| crystal | symmetry | theory | remark | result |
|---|---|---|---|---|
| Sr4Te3Se5 | P1 | MACE-MPA-0 (machine-learned potential) | - | unit cell volume 392.2 Å³; number of formula units Z 1 |
| NbNi3 | Pmmn | r²SCAN | - | volume of the conventional unit cell 96.30 Å³; number of formula units Z 2 |
| PbTi3O | Pm-3m | r²SCAN | doubtful | unit-cell volume (5 atoms) 77.38 Å³ |
| TiCoAg | I4mm | SCAN+rVV10 | - | volume of the conventional unit cell 84.86 Å³; number of formula units Z 2 |